PBEsol+DMFT predicts that SnV2HfS8 (P2/m) has a max. long-lived d moment (PM state) of 1.139 Bohr magnetons, a largest equal-time local magnetic moment of any d shell of 1.986 Bohr magnetons and a quasiparticle mass renormalisation of 1.840.

PBEsol+DMFT gives WTi3CN2 (Imm2) a max. long-lived d moment (PM state) of 0.072 Bohr magnetons, a largest equal-time local magnetic moment of any d shell of 1.536 Bohr magnetons and a quasiparticle mass renormalisation of 1.098.

PBEsol+DMFT predicts that Heusler SnCuNi2 has a max. long-lived d moment (PM state) of 0.059 Bohr magnetons, a largest equal-time local magnetic moment of any d shell of 0.932 Bohr magnetons and a quasiparticle mass renormalisation of 1.269.

PBEsol+DMFT gives a (001)-oriented surface of K2NiF4-type CoK2F4 (I4/mmm) (d_slab = 6.5 Å) a max. long-lived d moment (PM state) of 2.923 Bohr magnetons and a largest equal-time local magnetic moment of any d shell of 2.936 Bohr magnetons.